HSE run on scandium cobalt iron germanide ScCoFeGe2 (space group I-4m2), Zn atom occupying a Fe lattice site, 1 in 5 finished: substitution energy = -0.47 eV
SCAN run on baddeleyite titania (010) surface, 7.3 Å film (remark: doubtful: it includes the strain energy of another functional's geometry) finished: surface energy γ = 2.14 J m-2; vs experiment: TiO2 (rutile, P42/mnm): mean surface energy = 2.2 J/m² (anhydrous surface)
r²SCAN run on In2Al4PSb5 (space group Cm), -3.6% biaxial strain in the (001) plane (remark: doubtful: two programs disagree under PBEsol) finished: E_strained − E_unstrained = 30.75 meV per atom
GGA-PBEsol run on KTl2AlF6 (space group Fm-3m) finished: frequency of the lowest Γ-point optical mode (negative values denote imaginary frequencies) = -63.36 cm⁻¹, mean high-frequency relative permittivity = 2.876, orientationally averaged refractive index in the long-wavelength limit = 1.696, linear birefringence (e-ray index minus o-ray index) = 0.000